Computed values

orthorhombic Y3ScGe2C in #71 was studied in r2SCAN meta-GGA, where its unsigned quadrupole coupling constant (QCC) of Ge equals 22.1 MHz, its highest-frequency Ge NQR line equals 3.45 MHz, its EFG tensor eigenvalue Vzz for C equals 1.16 ×10²¹ V/m² and its C quadrupolar asymmetry parameter ηQ equals 0.08.
Within r2SCAN meta-GGA, LiBiGe2O6 in C2/c is found to have an unsigned quadrupole coupling constant (QCC) of Bi of 97.8 MHz, a highest-frequency Bi NQR line of 15.1 MHz, an EFG tensor eigenvalue Vzz for Ge of -5.84 ×10²¹ V/m², a Ge quadrupolar asymmetry parameter ηQ of 0.38, an unsigned quadrupole coupling constant (QCC) of Ge of 27.7 MHz and a highest-frequency Ge NQR line of 4.56 MHz.